Within r²SCAN, TiAl3-type InPd3 (space group I4/mmm, tetragonal) is found to have a work of adhesion on sapphire(0001) (r2SCAN) of 0.83 J/m².

Within r²SCAN, Rh3Ir (space group I4/mmm) is found to have a work of adhesion on sapphire(0001) (r2SCAN) of 1.47 J/m², an interface energy γ_int on (0001) sapphire from r²SCAN of 2.77 J/m² and a W_adh/(2γ_film) on a sapphire(0001) substrate calculated with r²SCAN of 0.31.